Task: estimate the r2SCAN+rVV10 result for N₂S₅F₂ in #1.
Answer: net magnetization 0.00 μ_B/atom

Task: estimate the r2SCAN+U result for MnNaB₂O₅ in #2.
Answer: net magnetization 0.44 μ_B/atom

Q: What does r2SCAN+U give for CrMn₂Mg₂LiO₈ in #8 (remark: the magnetic order is undecided)?
A: The net magnetization is 0.64 μ_B/atom.

Q: What does r2SCAN+rVV10 give for the cesium mercury scandium chloride CsHg₂ScCl₆ in #8?
A: The net magnetization is 0.00 μ_B/atom.

Task: estimate the GGA-PBE result for the chromium sulfide Cr₂S₃ in #70.
Answer: net magnetization 0.00 μ_B/atom

Q: What does r2SCAN meta-GGA give for Th2NiC2 in I4/mmm?
A: The net magnetization is 0.00 μ_B/atom.

Task: estimate the r2SCAN meta-GGA result for Y2ZrO5 in Cmc21.
Answer: net magnetization 0.00 μ_B/atom

Task: estimate the r2SCAN meta-GGA result for the barium germanide Ba₄Ge in #221.
Answer: net magnetization 0.36 μ_B/atom